Calculated properties

According to hybrid DFT (HSE06), triclinic LiZnI3 (P-1) has a computed band-gap energy of 4.13 eV.

According to SCAN, cubic CaPdAg4 (F-43m) (ε_biax = +1% in the (111) plane) has a computed band-gap energy of 0.00 eV.

According to hybrid DFT (HSE06), BeCdHgSe3 (P3m1) (-0.5% biaxial strain in the (0001) plane) has a computed band-gap energy of 1.20 eV.

According to HSEsol, a (110)-oriented orthorhombic Co6Ni3Cu surface (Amm2) (t_film = 7.6 Å) has a computed band-gap energy of 0.00 eV.

According to r2SCAN+rVV10, monoclinic C12H6O2S2 (P21/c) has a computed band-gap energy of 1.96 eV.

At the hybrid DFT (HSE06) level, RbHg(NO3)Br2 (P63/mmc) shows a computed band-gap energy of 4.24 eV.

According to hybrid DFT (HSE06), PtBiAs (P213) has a computed band-gap energy of 0.00 eV.

At the hybrid DFT (HSE06) level, tetragonal FrRa2Cr2F11 (I4/mmm) shows a computed band-gap energy of 5.86 eV.

According to hybrid DFT (HSE06), monoclinic SrNiIO6 (C2) has a computed band-gap energy of 2.37 eV.

At the r2SCAN+rVV10 level, trigonal PtWSe4 (P312) shows a computed band-gap energy of 0.43 eV.

According to DFT (r2SCAN), cubic ScAgAuZn (F-43m) has a computed band-gap energy of 0.00 eV.

At the DFT (PBEsol) level, rhombohedral ZnAlAsS (R3m) (ε_biax = -2.4% in the (0001) plane) shows a computed band-gap energy of 1.12 eV.

According to DFT (r2SCAN), triclinic VWSi2 (P1) has a computed band-gap energy of 0.00 eV.

According to hybrid DFT (HSE06), rhombohedral Li2MgPd2Sn2 (R-3m) has a computed band-gap energy of 0.00 eV.

At the hybrid DFT (HSE06) level, Gd2Pd2O7 (Fd-3m) shows a computed band-gap energy of 2.43 eV.

According to DFT (r2SCAN), hexagonal Co3GeSi2 (P6/mmm) has a computed band-gap energy of 0.00 eV.

At the hybrid DFT (HSE06) level, trigonal Cd4Ta2O9 (P-3c1) shows a computed band-gap energy of 3.88 eV.

According to hybrid DFT (HSE06), NaCaVO4 (Cmcm) has a computed band-gap energy of 5.38 eV.

According to rev-vdW-DF2, HgTe (F-43m) (-1% uniaxial strain along [111]) has a computed band-gap energy of 0.00 eV. In the lab, unstrained HgTe (F-43m) shows a band gap of 0.0 eV (300 K).

According to DFT (r2SCAN), tetragonal Ca5Ga2Si (I4/mcm) has a computed band-gap energy of 0.00 eV.

At the hybrid DFT (HSE06) level, orthorhombic SrSbF5 (Pbcm) shows a computed band-gap energy of 6.20 eV.

At the r2SCANh level, hexagonal BaZn15S16 (P63mc) shows a computed band-gap energy of 3.24 eV.

According to hybrid DFT (HSE06), rhombohedral Cd4ZnSeTe4 (R3m) has a computed band-gap energy of 1.26 eV.

According to DFT (r2SCAN), WRu2Pt (Amm2) (-3% biaxial strain in the (001) plane, other dimensions held) has a computed band-gap energy of 0.00 eV.